First-principles data

formula; space group; functional; density of states at the Fermi energy [per eV per atom]
Nb-Zn-Sn compound Nb6ZnSn; Cmmm; r²SCAN; 0.63
KEuN3H6; P21/c; r²SCAN; 0.15
lanthanum indium tin telluride La2In3SnTe6; C2/m; r2SCAN+rVV10; 0.38
Pt-Ag-In compound Pt2AgIn4; R-3m; r²SCAN; 0.38
GaMn4SiC2; P-6m2; r²SCAN; 0.44
V3WFe2; Cmmm; r²SCAN; 0.73
Ca2Ni2Rh3B4; Fmmm; r²SCAN; 0.33
Zr-Cu-In compound Zr2CuIn; I4/mmm; r²SCAN; 0.82
Fe2NiPt5; Pbam; r²SCAN; 0.58
gamma′-Co4N; -; r²SCAN; 0.98
La3SnTe2; Immm; r2SCAN+rVV10; 0.37
molybdenum manganese silicide Mo3Mn3Si2; R32; r²SCAN; 0.56
Sc-Ni-Rh-Au compound Sc4NiRh2Au; R-3m; r²SCAN; 0.58
Zn4Ba2GeSi3; P-4m2; r²SCAN; 0.26
Au2BaSbAs; P21/m; r2SCAN+rVV10; 0.38
niobium cobalt germanide Nb9Co4Ge; I4/mcm; r²SCAN; 0.75